Calculated properties

Within DFT-r2SCAN, Pd<sub>7</sub>Ge<sub>2</sub>Te (space group I4/mmm) is found to have an interband contribution to ε<sub>2</sub> at 0.5 eV of 42, an interband contribution to ε<sub>2</sub> at 0.75 eV of 29, an interband contribution to ε<sub>2</sub> at 1 eV of 30, an interband contribution to ε<sub>2</sub> at 1.25 eV of 25, an interband contribution to ε<sub>2</sub> at 1.5 eV of 20 and an interband contribution to ε<sub>2</sub> at 2 eV of 18.
Within DFT-r2SCAN, Ta<sub>5</sub>B<sub>2</sub>P (space group I4/mcm) is found to have an interband contribution to ε<sub>2</sub> at 3 eV of 16 and an interband contribution to ε<sub>2</sub> at 5 eV of 11.
Within DFT-r2SCAN, BaSr2Al6 (space group P6/mmm) is found to have an interband contribution to ε<sub>2</sub> at 0.5 eV of 32, an interband contribution to ε<sub>2</sub> at 0.75 eV of 19, an interband contribution to ε<sub>2</sub> at 1 eV of 18, an interband contribution to ε<sub>2</sub> at 1.25 eV of 25, an interband contribution to ε<sub>2</sub> at 1.5 eV of 16 and an interband contribution to ε<sub>2</sub> at 2 eV of 6.3.
Within DFT-r2SCAN, GaZrPt<sub>2</sub> (space group P6<sub>3</sub>/mmc) is found to have an interband contribution to ε<sub>2</sub> at 0.5 eV of 29, an interband contribution to ε<sub>2</sub> at 0.75 eV of 13, an interband contribution to ε<sub>2</sub> at 1 eV of 8.7, an interband contribution to ε<sub>2</sub> at 1.25 eV of 18, an interband contribution to ε<sub>2</sub> at 1.5 eV of 15 and an interband contribution to ε<sub>2</sub> at 2 eV of 9.8.
Within DFT-r2SCAN, Ga<sub>7</sub>Au<sub>4</sub>Ca<sub>3</sub> (space group C2/m) is found to have an interband contribution to ε<sub>2</sub> at 3 eV of 9.4 and an interband contribution to ε<sub>2</sub> at 5 eV of 5.2.
AlIr<sub>4</sub>La<sub>2</sub>Ge<sub>3</sub> (space group P-4m2) was studied in DFT-r2SCAN, where its interband contribution to ε<sub>2</sub> at 0.5 eV equals 34, its interband contribution to ε<sub>2</sub> at 0.75 eV equals 43, its interband contribution to ε<sub>2</sub> at 1 eV equals 30, its interband contribution to ε<sub>2</sub> at 1.25 eV equals 25, its interband contribution to ε<sub>2</sub> at 1.5 eV equals 21 and its interband contribution to ε<sub>2</sub> at 2 eV equals 14.
Within DFT-r2SCAN, Zn<sub>2</sub>Pd<sub>5</sub>La<sub>5</sub> (space group C2/m) is found to have an interband contribution to ε<sub>2</sub> at 3 eV of 11 and an interband contribution to ε<sub>2</sub> at 5 eV of 6.3.
Within DFT-r2SCAN, Rh<sub>2</sub>ScSb (space group Fm-3m) is found to have an interband contribution to ε<sub>2</sub> at 0.5 eV of 9.4, an interband contribution to ε<sub>2</sub> at 0.75 eV of 13, an interband contribution to ε<sub>2</sub> at 1 eV of 11, an interband contribution to ε<sub>2</sub> at 1.25 eV of 9.3, an interband contribution to ε<sub>2</sub> at 1.5 eV of 15 and an interband contribution to ε<sub>2</sub> at 2 eV of 12.
Within DFT-r2SCAN, Ag<sub>3</sub>Y<sub>3</sub>La<sub>2</sub> (space group Immm) is found to have an interband contribution to ε<sub>2</sub> at 0.5 eV of 74, an interband contribution to ε<sub>2</sub> at 0.75 eV of 53, an interband contribution to ε<sub>2</sub> at 1 eV of 38, an interband contribution to ε<sub>2</sub> at 1.25 eV of 26, an interband contribution to ε<sub>2</sub> at 1.5 eV of 22 and an interband contribution to ε<sub>2</sub> at 2 eV of 14.
Within DFT-r2SCAN, ZnFe<sub>4</sub>Nb (space group F-43m) is found to have an interband contribution to ε<sub>2</sub> at 0.5 eV of 66, an interband contribution to ε<sub>2</sub> at 0.75 eV of 71, an interband contribution to ε<sub>2</sub> at 1 eV of 51, an interband contribution to ε<sub>2</sub> at 1.25 eV of 34, an interband contribution to ε<sub>2</sub> at 1.5 eV of 38 and an interband contribution to ε<sub>2</sub> at 2 eV of 27.
Al<sub>2</sub>Ir<sub>2</sub>NiCrTi<sub>2</sub> (space group P-4m2) was studied in DFT-r2SCAN, where its interband contribution to ε<sub>2</sub> at 0.5 eV equals 33, its interband contribution to ε<sub>2</sub> at 0.75 eV equals 28, its interband contribution to ε<sub>2</sub> at 1 eV equals 17, its interband contribution to ε<sub>2</sub> at 1.25 eV equals 16, its interband contribution to ε<sub>2</sub> at 1.5 eV equals 18 and its interband contribution to ε<sub>2</sub> at 2 eV equals 23.
Within DFT-r2SCAN, AgPt<sub>5</sub>P<sub>2</sub> (space group Immm) is found to have an interband contribution to ε<sub>2</sub> at 0.5 eV of 38, an interband contribution to ε<sub>2</sub> at 0.75 eV of 43, an interband contribution to ε<sub>2</sub> at 1 eV of 34, an interband contribution to ε<sub>2</sub> at 1.25 eV of 29, an interband contribution to ε<sub>2</sub> at 1.5 eV of 25 and an interband contribution to ε<sub>2</sub> at 2 eV of 19.
Within DFT-r2SCAN, YHf2P3 (space group Immm) is found to have an interband contribution to ε<sub>2</sub> at 3 eV of 9.6 and an interband contribution to ε<sub>2</sub> at 5 eV of 9.5.
Within DFT-r2SCAN, Zr<sub>4</sub>Sb<sub>3</sub> (space group I-43d) is found to have an interband contribution to ε<sub>2</sub> at 3 eV of 12 and an interband contribution to ε<sub>2</sub> at 5 eV of 10.
Within DFT-r2SCAN, Ta<sub>3</sub>S<sub>2</sub> (space group Aem2) is found to have an interband contribution to ε<sub>2</sub> at 3 eV of 15 and an interband contribution to ε<sub>2</sub> at 5 eV of 11.
TaSn2 (space group I4/mcm) was studied in DFT-r2SCAN, where its interband contribution to ε<sub>2</sub> at 3 eV equals 20 and its interband contribution to ε<sub>2</sub> at 5 eV equals 13.
Within DFT-r2SCAN, NaYNiH6 (space group F-43m) is found to have an interband contribution to ε<sub>2</sub> at 0.5 eV of 3.2, an interband contribution to ε<sub>2</sub> at 0.75 eV of 5.1, an interband contribution to ε<sub>2</sub> at 1 eV of 4.8, an interband contribution to ε<sub>2</sub> at 1.25 eV of 8.3, an interband contribution to ε<sub>2</sub> at 1.5 eV of 17 and an interband contribution to ε<sub>2</sub> at 2 eV of 3.8.
Al<sub>4</sub>CoMg (space group Pmma) was studied in DFT-r2SCAN, where its interband contribution to ε<sub>2</sub> at 3 eV equals 25 and its interband contribution to ε<sub>2</sub> at 5 eV equals 6.2.
SrPdZnGe2 (space group I-4m2) was studied in DFT-r2SCAN, where its interband contribution to ε<sub>2</sub> at 0.5 eV equals 35, its interband contribution to ε<sub>2</sub> at 0.75 eV equals 26, its interband contribution to ε<sub>2</sub> at 1 eV equals 15, its interband contribution to ε<sub>2</sub> at 1.25 eV equals 11, its interband contribution to ε<sub>2</sub> at 1.5 eV equals 7.8 and its interband contribution to ε<sub>2</sub> at 2 eV equals 12.
NbCuSi2 (space group P4/nmm) was studied in DFT-r2SCAN, where its interband contribution to ε<sub>2</sub> at 3 eV equals 21 and its interband contribution to ε<sub>2</sub> at 5 eV equals 17.
Within DFT-r2SCAN, AlGaCu<sub>6</sub>Sr<sub>2</sub> (space group R-3m) is found to have an interband contribution to ε<sub>2</sub> at 3 eV of 6.1 and an interband contribution to ε<sub>2</sub> at 5 eV of 4.5.
Within DFT-r2SCAN, AlPd<sub>4</sub>Ca<sub>2</sub>Ge<sub>3</sub> (space group P-4m2) is found to have an interband contribution to ε<sub>2</sub> at 0.5 eV of 90, an interband contribution to ε<sub>2</sub> at 0.75 eV of 53, an interband contribution to ε<sub>2</sub> at 1 eV of 27, an interband contribution to ε<sub>2</sub> at 1.25 eV of 21, an interband contribution to ε<sub>2</sub> at 1.5 eV of 17 and an interband contribution to ε<sub>2</sub> at 2 eV of 12.
Within r²SCAN+rVV10, ScSe<sub>2</sub>S (space group Cmcm) is found to have an interband contribution to ε<sub>2</sub> at 0.5 eV of 12, an interband contribution to ε<sub>2</sub> at 0.75 eV of 19, an interband contribution to ε<sub>2</sub> at 1 eV of 14, an interband contribution to ε<sub>2</sub> at 1.25 eV of 6.4, an interband contribution to ε<sub>2</sub> at 1.5 eV of 3.8 and an interband contribution to ε<sub>2</sub> at 2 eV of 2.6.
NiSi (space group C2/m) was studied in DFT-r2SCAN, where its interband contribution to ε<sub>2</sub> at 0.5 eV equals 12, its interband contribution to ε<sub>2</sub> at 0.75 eV equals 12, its interband contribution to ε<sub>2</sub> at 1 eV equals 13, its interband contribution to ε<sub>2</sub> at 1.25 eV equals 14, its interband contribution to ε<sub>2</sub> at 1.5 eV equals 15 and its interband contribution to ε<sub>2</sub> at 2 eV equals 17.